DFT-r2SCAN gives cubic Mn1 Ni1 O3 (Pm-3m, no. 221) a total spin moment of 3.92 μB per formula unit.
PBE+U gives Mn2Sb2Fe2O9 (P21/c) a total spin moment of 0.00 μB per formula unit.
DFT-HSE06 predicts that cubic Bi3 K8 O24 Ta5 (Pm-3m, no. 221) has a total spin moment of 0.00 μB per formula unit.
r²SCANh predicts that rhombohedral manganese orthotellurate (Mn3TeO6) (R-3, no. 148) has a total spin moment of 0.00 μB per formula unit.
r²SCAN+rVV10 gives triclinic Sb1 Te3 Tl3 (P1, no. 1) a total spin moment of 0.00 μB per formula unit.
DFT-r2SCAN gives cubic Ga1 Ir4 Zn3 (Im-3m, no. 229) a total spin moment of 0.00 μB per formula unit.
r²SCAN+rVV10 predicts that orthorhombic Co1 Ga1 S5 Ta1 (Pnma, no. 62) has a total spin moment of 0.00 μB per formula unit.
DFT-PBE gives monoclinic arsenic telluride a total spin moment of 0.00 μB per formula unit.
DFT-r2SCAN predicts that trigonal Li2 P3 S1 Sc3 (P3m1, no. 156) has a total spin moment of 0.00 μB per formula unit.
PBE+U gives orthorhombic potassium tetrafluoroferrate(III) (KFeF4) (Cmcm, no. 63) a total spin moment of 0.00 μB per formula unit.
DFT-HSE06 predicts that monoclinic Ba4 O7 W1 (P21, no. 4) has a total spin moment of 0.00 μB per formula unit.
DFT-r2SCAN gives tetragonal Co1 F8 Hf1 Li2 (I-4, no. 82) (remark: another spin order may be lower) a total spin moment of 3.0 μB per formula unit.
DFT-r2SCAN predicts that tetragonal Co2 Mn1 Sb2 Ta1 (I-42d, no. 122) has a total spin moment of 4.00 μB per formula unit.
r²SCAN+rVV10 predicts that trigonal Br6 Na1 Pu1 Sn1 (P-31c, no. 163) has a total spin moment of 5.00 μB per formula unit.
AM05 gives orthorhombic Pt5 V1 (Cmmm, no. 65) (remark: other calculations of this phase find no net moment) a total spin moment of 0.62 μB per formula unit.
DFT-r2SCAN gives cubic Mn1 Rh1 (Pm-3m, no. 221) (remark: other calculations of this phase find no net moment) a total spin moment of 4.15 μB per formula unit.
r²SCAN+rVV10 predicts that triclinic K1 Se32 Sn30 Tc1 (P1, no. 1) has a total spin moment of 0.00 μB per formula unit.
PBE+U gives tetragonal Co2 Na6 O5 (P42/mnm, no. 136) a total spin moment of 0.00 μB per formula unit.
DFT-HSE06 gives NaTl2InF6 (Fm-3m) a total spin moment of 0.00 μB per formula unit.
DFT-r2SCAN gives monoclinic Cu1 Na2 O4 P1 (Pc, no. 7) a total spin moment of 0.00 μB per formula unit.
DFT-r2SCAN predicts that ZrNiPt2 (P4/mmm) has a total spin moment of 0.00 μB per formula unit.
DFT-r2SCAN predicts that monoclinic Ba1 Br2 O4 (C2/m, no. 12) has a total spin moment of 0.00 μB per formula unit.
DFT-r2SCAN gives tetragonal Ba1 Rh4 Si4 (I4/m, no. 87) a total spin moment of 0.00 μB per formula unit.
DFT-r2SCAN predicts that orthorhombic Na1 O3 Ru1 (Pnma, no. 62) has a total spin moment of 0.00 μB per formula unit.